Computed values

Calculations on Y$_3$Fe$_2$Ni$_4$ in C2/m with r2SCAN yield a magnetic moment of 0.00 μB/formula unit.
With r2SCAN, we obtain for Mn$_2$BiVO$_6$ in Cmcm a magnetic moment of 0.00 μB/formula unit.
Calculations on Heusler Co2FeGe in Fm-3m with MGGAC yield a net magnetic moment of 6.00 μB per formula unit.
Calculations on Ca$_5$Fe$_3$O$_8$ in F222 with r2SCAN+U (remark: the magnetic order is undecided) yield a magnetic moment of 4.0 μB per formula unit.
With r2SCAN+D4, we obtain for MoC$_2$ in P6$_3$/mmc a net moment of 0.00 μB per formula unit.
Calculations on LiNi$_4$O$_4$F in I4/mmm with r2SCAN+U yield a total spin moment of 0.00 μB/formula unit.
With vdW-DF3-opt2, we obtain for MgBe$_2$Te$_3$ in Cmc2$_1$ a magnetic moment of 0.00 μB/formula unit.
With r2SCAN+rVV10, we obtain for CdAl$_2$Te$_4$ in I222 a magnetic moment per formula unit of 0.00 μB.
With PBEsol, we obtain for MnPtPdNi in P2/m (remark: another spin order may be lower) a total spin moment of 5.07 μB/formula unit.
With LDA, we obtain for Na2MoCl5F in Cm (remark: another spin order may be lower) a net magnetic moment of 2.00 μB/formula unit.
Calculations on L10 MnGa in P4/mmm with LDA (remark: other calculations of this phase find no net moment) yield a total magnetic moment of 2.45 μB per formula unit.
With MS2, we obtain for double perovskite Ba2MnWO6 in Fm-3m (remark: not the ground state) a total spin moment of 5.0 μB/formula unit.